{"compound": "V2Rh3Pt3", "space_group": "P-6m2", "method": "r2SCAN", "d(log moment)/d(log volume)": 13.3, "modulus of hydrostatic compression [GPa]": 263}
{"compound": "zinc blende InP", "system": "P on the In site adjacent to an In vacancy", "method": "r2SCAN", "remark": "P_In–v_In(+1) can rearrange into a lower defect; P_In–v_In can rearrange into a lower defect; v_In can rearrange into a lower defect", "association energy for (P_{In}–V_{In})[+1] from P_{In}[+2] + V_{In}[-1] (energy released on pairing) [eV]": 1.05}
{"compound": "monoclinic K5LiGe2O7", "space_group": "P21/c", "method": "HSE06", "computed smallest valence-to-conduction band separation at the same k-point [eV]": 5.02, "computed band gap including spin-orbit coupling [eV]": 5.01}
{"compound": "VNi2/diamond(100) contact", "method": "r2SCAN with HSE06 band edges", "remark": "this method failed its lab check", "n-type SBH [eV]": 4.44, "p-type SBH [eV]": 0.86}
{"compound": "orthorhombic NiSnSe", "space_group": "Pca21", "method": "r2SCAN", "mean atoms-in-molecules (AIM) charge on Ni [e]": -0.04, "mean atoms-in-molecules (AIM) charge on Sn [e]": 0.63, "mean atoms-in-molecules (AIM) charge on Se [e]": -0.59}
{"compound": "orthorhombic CuPtGaO4", "space_group": "Imma", "system": "valence-band holes", "method": "r2SCAN+SOC", "remark": "The undoped crystal's own electrons and holes change the coefficient by 10 μV/K or more up to 10¹⁹ per cm³ at 600 K and up to 10²⁰ at 900 K, and the second set's often at heavier doping and lower temperature too. Those values, of which some even have their sign reversed, hang on the gap, and on giving electrons and holes the same relaxation time. r2SCAN usually makes a gap too narrow. HSE06 gives these bands a gap of 1.43 eV; The holes are so heavy that they may hop rather than move in bands, which the calculation assumes", "peak relaxation-time-normalized power factor at 300 K [×10¹⁰ W/(m K² s)]": 13, "peak relaxation-time-normalized power factor at 600 K [×10¹⁰ W/(m K² s)]": 21, "peak relaxation-time-normalized power factor at 900 K [×10¹⁰ W/(m K² s)]": 19}
{"compound": "trigonal SnIBr", "space_group": "P3m1", "method": "r2SCAN+rVV10", "me* (∥ ab) [m_e]": 0.31, "me*[001] [m_e]": 1.2}
{"compound": "Ti6ZnSe2", "space_group": "P-62m", "method": "r2SCAN", "real dielectric function ε1(633 nm)": -4.9, "optical dielectric constant (imaginary part, 633 nm)": 22}